- Th3P4-type Nd$_3$S$_4$(211) slab, terminated by half a layer of S, with S and Nd beneath: r²SCAN mean surface energy γ 0.75 J/m2, directionally averaged mean tensile surface stress f 0.9 N/m
- CsHAs$_2$MoO$_9$ (space group P2$_1$/c, no. 14): HSE06 Debye temperature from elastic wave velocities 209.1 K